First-principles data

* Co5 Rh1 S8 (F-43m): r2SCAN shifted to the HSE06 gap RI (long-wavelength limit) 5.20, high-frequency dielectric constant ε_∞ 27.1, RI at 589 nm 2.30, direct absorption onset at α = 1 μm⁻¹ 1.30 eV, calculated absorption onset energy minus bandgap 0.58 eV, direct absorption onset at α = 10 μm⁻¹ 1.36 eV